At the r2SCAN with the gap of HSE06, with independent particles level, monoclinic Mg$_{2}$Te$_{3}$O$_{8}$ in C2/c shows a k$_{film}$(532 nm) of 0.00 and a Re(ñ) of the film at 532 nm of 1.98.